{"formula": "Li2TiGeO5", "sg": "P4/nmm", "xc": "r2SCAN+rVV10", "unit cell volume (18 atoms) [Å³]": 191.0, "volume per atom [Å³]": 10.61}
{"formula": "Ca2SnO4", "sg": "Fd-3m", "xc": "hybrid DFT (HSE06)", "unit cell volume (56 atoms) [Å³]": 801.9}
{"formula": "TaV3Se8", "sg": "P-6m2", "xc": "r2SCAN+rVV10", "unit cell volume [Å³]": 251.6, "number of formula units Z": 1}
{"formula": "LiSe", "sg": "Immm", "xc": "BLYP", "unit cell volume [Å³]": 170.0, "number of atoms in the cell": 8, "volume per atom [Å³]": 21.25}
{"formula": "Ag2HgGeO4", "sg": "Aem2", "xc": "MACE-MPA-0 (machine-learned potential)", "unit cell volume (Z = 4) [Å³]": 514.8}
{"formula": "yellow-phase CsSnI3", "sg": "Pnma", "xc": "DFT (PBE)", "unit cell volume [Å³]": 946.4, "number of formula units Z": 4, "volume per atom [Å³]": 47.32}
{"formula": "Ba2V2Te2O11", "sg": "P21/m", "xc": "rev-vdW-DF2", "unit cell volume (Z = 2) [Å³]": 549.8}
{"formula": "Mg3Pd3Sn4", "sg": "Im-3m", "xc": "DFT (r2SCAN)", "unit cell volume (40 atoms) [Å³]": 838.4, "volume per atom [Å³]": 20.96}
{"formula": "C15 YIr2", "xc": "DFT (PBEsol)", "unit cell volume [Å³]": 421.0, "number of formula units Z": 8, "volume per atom [Å³]": 17.54}
{"formula": "Y3NiBS7", "sg": "P63", "xc": "DFT (r2SCAN)", "unit cell volume (24 atoms) [Å³]": 458.6}
{"formula": "Mg2Pt3Al", "sg": "Cmmm", "xc": "DFT (r2SCAN)", "unit cell volume [Å³]": 361.5, "number of formula units Z": 4}
{"formula": "Ca2GaVO6", "sg": "P21/c", "xc": "CHGNet 0.3.0 (machine-learned potential)", "unit cell volume [Å³]": 224.5, "number of formula units Z": 2}
{"formula": "Sc2GaN3", "sg": "Imm2", "xc": "DFT (r2SCAN)", "unit cell volume (Z = 26) [Å³]": 1783}
{"formula": "Y5GaS4", "sg": "Cmcm", "xc": "DFT (PBEsol)", "unit cell volume (Z = 4) [Å³]": 834.4}
{"formula": "cubic Rb2S", "xc": "HSEsol", "unit cell volume [Å³]": 450.4, "number of atoms in the cell": 12, "volume per atom [Å³]": 37.53}
{"formula": "MgZnY4O8", "sg": "F-43m", "xc": "MACE-MPA-0 (machine-learned potential)", "unit cell volume (56 atoms) [Å³]": 821.6}
{"formula": "SrCaTi2O6", "sg": "I4mm", "xc": "MACE-MPA-0 (machine-learned potential)", "unit cell volume [Å³]": 245.0, "number of atoms in the cell": 20, "volume per atom [Å³]": 12.25}
{"formula": "NaBaSeF", "sg": "P4/nmm", "xc": "DFT (r2SCAN)", "unit cell volume [Å³]": 194.2, "number of formula units Z": 2}
{"formula": "GaVO4", "sg": "P-1", "xc": "r2SCAN+U", "unit cell volume (12 atoms) [Å³]": 116.9, "volume per atom [Å³]": 9.740}
{"formula": "L12 VIr3", "xc": "PET-OMAD-S (machine-learned potential)", "unit cell volume [Å³]": 54.60, "number of formula units Z": 1}
{"formula": "Sc4GaN5", "sg": "R3m", "xc": "PET-MAD-S 1.6 (machine-learned potential)", "unit cell volume (hexagonal axes) [Å³]": 414.5, "number of formula units Z": 3, "volume per atom [Å³]": 13.82}
{"formula": "Rh5AgSn2", "sg": "P4/mmm", "xc": "DFT (r2SCAN)", "unit cell volume (8 atoms) [Å³]": 124.4, "volume per atom [Å³]": 15.55}
{"formula": "ZrSi2O6", "sg": "C222", "xc": "PET-MAD-S 1.6 (machine-learned potential)", "unit cell volume [Å³]": 306.4, "number of atoms in the cell": 18}
{"formula": "GdCl2", "sg": "P63/mmc", "xc": "r2SCAN+rVV10", "unit cell volume [Å³]": 155.5, "number of atoms in the cell": 6}
{"formula": "LiWN2", "sg": "P63/mmc", "xc": "DFT (PBEsol)", "unit cell volume [Å³]": 75.76, "number of atoms in the cell": 8}
{"formula": "BaCaN12", "sg": "Pm", "xc": "PET-OMat-S (machine-learned potential)", "unit cell volume (14 atoms) [Å³]": 213.8, "volume per atom [Å³]": 15.27}
{"formula": "KCuO", "sg": "I4/mmm", "xc": "DFT (r2SCAN)", "unit cell volume [Å³]": 469.2, "number of formula units Z": 8}
{"formula": "W2O3(BO3)2", "sg": "R32", "xc": "r2SCAN+D4", "unit cell volume (hexagonal axes) [Å³]": 470.3, "number of atoms in the cell": 39, "volume per atom [Å³]": 12.06}
{"formula": "Cd2SeS", "sg": "P-4m2", "xc": "rev-vdW-DF2", "unit cell volume (4 atoms) [Å³]": 110.8}
{"formula": "Rh3Pd", "sg": "P4/mmm", "xc": "DFT (PBEsol)", "unit cell volume [Å³]": 55.08, "number of formula units Z": 1}
{"formula": "Li2HfBr6", "sg": "P-31m", "xc": "r2SCAN+D3(BJ)", "unit cell volume [Å³]": 239.3, "number of atoms in the cell": 9, "volume per atom [Å³]": 26.58}
{"formula": "GaScN2", "sg": "R-3m", "xc": "DFT (PBEsol)", "unit cell volume (hexagonal axes) [Å³]": 247.6, "number of atoms in the cell": 24}